Calculated properties

Compound & Space group & Functional & Electron density of states mass [m_e] & Effective density of conduction states at 300 K [per cm³] & Distance to the next conduction band of its spin [eV] & Hole mass [m_e] & Hole density of states mass [m_e] & Effective density of valence states at 300 K [per cm³] \\
\hline
Sm2PuN4 & Pbam & DFT-r2SCAN & 5.6 & 3.3e+20 & 0.00 & 6.6 & 13 & 1.1e+21 \\